Simulation summary

When CdSiAsP [#24] is calculated with r2SCAN with HSE06 band edges, the p type limit above valence band is -0.16 eV and the n type limit below conduction band is 0.13 eV.

When Sr3Te2S [#139] is calculated with r2SCAN+rVV10 with HSE06 band edges, the p type limit above valence band is -0.27 eV and the n type limit below conduction band is -1.14 eV.

We ran r2SCAN with HSE06 band edges on GaAl7O12 [#148] and found that its p type limit above valence band is 1.00 eV.

When scheelite-type scandium vanadate is calculated with r2SCAN with HSE06 band edges (remark: only lower bounds), the p type limit above valence band is 1.58 eV and the n type limit below conduction band is 0.28 eV.